Zr3Ti2NbSn2Pb (space group Amm2)
functional: PET-OMat-S (machine-learned potential)
volume: 21.5 Å³/atom

CuAlTe2 (space group I-42d), holes
functional: HSE06 with spin–orbit coupling
highest power factor over relaxation time (300 K): 5.7 ×10¹⁰ W/(m K² s)
highest power factor over relaxation time (600 K): 19 ×10¹⁰ W/(m K² s)
highest power factor over relaxation time (900 K): 37 ×10¹⁰ W/(m K² s)